- Cu2Al2Te3S [C2]: PET-OMat-S (machine-learned potential) V/N 25.3 A^3/atom
- V5Al [Cmmm], at 5 GPa: GGA-PBEsol V/N 12.9 A^3/atom
- In₆Se₇ [P2₁/m]: HSE06 + spin-orbit coupling conductivity-to-relaxation-time ratio (undoped, most conductive direction, 300 K) 0.0028 ×10¹⁸ per Ω m s, conductivity-to-relaxation-time ratio (undoped, most conductive direction, 600 K) 0.15 ×10¹⁸ per Ω m s, conductivity-to-relaxation-time ratio (undoped, most conductive direction, 900 K) 0.76 ×10¹⁸ per Ω m s, σ_2/τ (undoped, 300 K) 0.0027 ×10¹⁸ per Ω m s, σ_2/τ (undoped, 600 K) 0.14 ×10¹⁸ per Ω m s, σ_2/τ (undoped, 900 K) 0.70 ×10¹⁸ per Ω m s
- LaAu₃Ga₂ [C2/m]: r2SCAN meta-GGA principal EFG component V_zz at the La site 5.04 ×10²¹ V/m², η of the EFG at La 0.20, magnitude of e²qQ/h at the La site 25.1 MHz, position of the highest-frequency peak in the lanthanum NQR spectrum 5.36 MHz
- InGa₃N₃As [Cm], C_{N} defect (next to 3 Ga and 1 In), 1 out of 12: GGA-PBEsol energy of substitution 1.80 eV
- GaTiSbO₆ [P4₂nm], at a temperature of 300 K: r2SCAN meta-GGA cubic anharmonic force as a percentage of the harmonic force at classical thermal displacements 14, Γ_4ph as a percentage of Γ_total for heat-carrying phonons 4, percentage of lattice thermal conductivity from wave-like tunnelling 4
- Ta₂O₅ [C2/m], under uniaxial strain of +0.8% in the [001] direction: r2SCAN meta-GGA (remark: doubtful: it relaxed to a cell whose proportions differ from the given one's by over 8%) directionally averaged hole effective mass (harmonic mean) 1.273 m0, E_strained − E_unstrained -0.060 meV per atom, uniaxial normal stress (compression negative) 0.052 GPa
- Y7Sn3C2 [I4/mmm]: r2SCAN meta-GGA plasma energy 1.76 eV, RMS Fermi velocity 2.87 ×10⁵ m/s, resistivity–mean free path product (ρλ) 47.1 ×10⁻¹⁶ Ω m², lowest plasma frequency ω_p 1.45 eV, max. plasma freq. 1.90 eV, best-axis ρλ 41.5 ×10⁻¹⁶ Ω m²
- TaW₃S₄Se₄ [Imm2]: HISS density of electronic states g(E) within roughly 0.4 eV on either side of the Fermi level 0.201 states/eV per atom
- Cu2Cl3 [Cc]: HSE06 hybrid DFT largest magnitude of the magnetisation integrated over one Cu-centred atomic sphere 0.39 μB, largest magnitude of the magnetisation integrated over one Cl-centred atomic sphere 0.10 μB
- CdPb₂SnTe₃S [Pm]: GGA-PBEsol heat of formation -0.35 eV per atom
- CrRhO₄ [I4₁md]: r²SCAN+U principal EFG component V_zz at the Cr site -5.16 ×10²¹ V/m², η of the EFG at Cr 0.21, magnitude of e²qQ/h at the Cr site 18.7 MHz, position of the highest-frequency peak in the chromium NQR spectrum 9.43 MHz, principal EFG component V_zz at the Rh site -6.55 ×10²¹ V/m², η of the EFG at Rh 0.87
- Pr₂Co₂Al [C2/c]: r2SCAN meta-GGA per-atom electron population of the occupied Pr(5d) states 2.4, centroid of the occupied Pr 5d PDOS (E_F = 0) -1.94 eV, per-atom electron population of the occupied Co(3d) states 7.9, centroid of the occupied Co 3d PDOS (E_F = 0) -1.81 eV, per-atom electron population of the occupied Al(3p) states 2.3, centroid of the occupied Al 3p PDOS (E_F = 0) -2.11 eV
- Ba₂AuO₂I [R3̄m]: PET-OMAD-S (machine-learned potential) G_H 10.93 GPa, aggregate Young's modulus Y (VRH) 29.97 GPa, elastic stiffness c11 60.03 GPa, elastic stiffness c12 36.25 GPa, elastic stiffness c13 25.28 GPa, elastic stiffness c33 56.64 GPa
- Y3SiH4 [P4/mmm]: r2SCAN meta-GGA mass density 4.38 g/cm3, formation energy with respect to competing phases 54 meV per atom, cohesive energy of the solid 4.07 eV per atom, D(E_F) 0.32 per eV per atom
- ScAuAs₂ [P4/nmm]: r2SCAN meta-GGA bandwidth of hyperbolic dispersion 0.10 eV, average interband contribution to Im(ε) in the 800–2500 nm range 24
- CrB-type YSi: r2SCAN meta-GGA (remark: without LO-TO splitting) highest phonon wavenumber at q = 0 (without LO–TO splitting) 339 cm-1
- Mn₂AlSi₂ [P3̄m1]: r²SCAN+rVV10 (remark: not the ground state) calculated bandgap energy 0.00 eV
- LaCrOS₂ [Pnma], at a temperature of 600 K: r2SCAN meta-GGA median heat-carrier speed in the most thermally conductive direction 1.9 km s⁻¹, median relaxation time τ of the heat carriers in the direction of maximum thermal conductivity 3.3 ps
- Rb₂ZrI₆ [Fm3̄m]: PET-MAD-S 1.6 (machine-learned potential) V/N 43.6 A^3/atom
- Cu2CdSiTe2Se2 [Fmm2]: r²SCAN+rVV10 minimum silicon–selenium bond distance d_min 2.32 angstrom, minimum copper–selenium bond distance d_min 2.42 angstrom, minimum silicon–tellurium bond distance d_min 2.52 angstrom, minimum cadmium–selenium bond distance d_min 2.70 angstrom
- C₆H₇BrO₄ [P2₁]: r²SCAN+rVV10 bulk modulus B 11 GPa
- Mg₅Pd₂ [Ibam]: r2SCAN meta-GGA bandwidth of hyperbolic dispersion 0.00 eV, average interband contribution to Im(ε) in the 800–2500 nm range 42
- tetragonal MnCuAs [P4/nmm]: r2SCAN meta-GGA average Bader charge of Mn 0.93 e, average Bader charge of Cu 0.12 e, average Bader charge of As -1.05 e
- Ca₃SiO [Pm3̄m], positive charge carriers (holes): HSE06 + spin-orbit coupling S (600 K, doping 1e+18 cm⁻³) 439 μV K⁻¹, S (600 K, doping 1e+19 cm⁻³) 287 μV K⁻¹, S (600 K, doping 1e+20 cm⁻³) 124 μV K⁻¹
- Fr5AgPoO2 [P4/mmm]: r²SCAN+rVV10 average Bader charge of Fr 0.75 e, average Bader charge of Ag 0.20 e, average Bader charge of Po -1.36 e, average Bader charge of O -1.29 e
- Ba₄Mg₃Au [P4/mmm]: r2SCAN meta-GGA Ba 5d partial density of states at the Fermi level per eV per Ba atom 1.22, Au 5d partial density of states at the Fermi level per eV per Au atom 0.062
- Mg3Ni2Ir3B [P-62m]: r2SCAN meta-GGA magnetization M 0.16 μB per atom
- Mg₂CdS₃ [Fdd2], (100) surface plane, terminated by Mg₂CdS₃ over Mg₂CdS₃, from the bulk band edges: r2SCAN meta-GGA surface IP 6.66 eV
- LaLuO₂ [R3̄m]: r2SCAN meta-GGA minimum lutetium–oxygen bond distance d_min 2.26 angstrom, minimum lanthanum–oxygen bond distance d_min 2.72 angstrom
- ZnHfN₂ [P3m1]: r2SCAN meta-GGA principal EFG component V_zz at the Zn site -6.33 ×10²¹ V/m², η of the EFG at Zn 0.00, magnitude of e²qQ/h at the Zn site 18.7 MHz, position of the highest-frequency peak in the zinc NQR spectrum 5.61 MHz, principal EFG component V_zz at the Hf site 17.7 ×10²¹ V/m², η of the EFG at Hf 0.00
- K2PbUBr8 [P2/m]: r²SCAN+U saturation magnetisation μ_0M_s 0.049 T